Computed values

Compound  Space group  Functional  Result
LiYS2  I4_1/amd, tetragonal  DFT (PBEsol)  unit cell volume (Z = 4) 317.1 Å³
AgGaSiSe4  I-4, tetragonal  WC  unit cell volume (14 atoms) 333.5 Å³
AgFeAlF6  P4_2nm, tetragonal  PBE+U  unit cell volume (Z = 2) 237.1 Å³; volume per atom 13.17 Å³
alpha-quartz SiO2  P3_221, trigonal  rigid-ion Morse (force field)  unit cell volume (Z = 3) 114.1 Å³
PdPtTe3  R-3m, rhombohedral  r2SCAN+rVV10  unit cell volume (hexagonal axes) 714.3 Å³; number of atoms in the cell 30; volume per atom 23.81 Å³
TaVN2  Pmm2, orthorhombic  r2SCAN+SOC  unit cell volume 38.85 Å³; number of formula units Z 1
Zn2NiAl4Ge4S12  I-42m  r2SCAN+rVV10  unit cell volume 1044 Å³; number of atoms in the cell 46; volume per atom 22.70 Å³
LiInO2  R-3m  PET-OMAD-S (machine-learned potential)  unit cell volume (hexagonal axes) 130.3 Å³; number of formula units Z 3
double perovskite Ca2AlNbO6  -  r2SCAN meta-GGA  unit cell volume 221.2 Å³; number of formula units Z 2; volume per atom 11.06 Å³
Cu2HgPbSe2Te2  Fmm2, orthorhombic  DFT-LDA  unit cell volume 859.5 Å³; number of atoms in the cell 32
Ag2HgSiSe4  I-42m, tetragonal  r2SCAN meta-GGA  unit cell volume 413.4 Å³; number of atoms in the cell 16
CsAuI2  I4/mcm, tetragonal  DFT (PBE)  unit cell volume 808.3 Å³; number of atoms in the cell 16; volume per atom 50.52 Å³
Ba4CaTiNb2O12  P63mc  r2SCAN meta-GGA  unit cell volume (40 atoms) 590.8 Å³
MnCu4ZnInGa  P4/mmm, tetragonal  DFT (PBEsol)  unit cell volume 107.1 Å³; number of formula units Z 1
Cs2MnF4  I4/mmm, tetragonal  DFT (PBEsol)  unit cell volume 272.4 Å³; number of formula units Z 2
Fe2Ni9Pb  P4/mmm  r2SCAN meta-GGA  unit cell volume (Z = 1) 140.6 Å³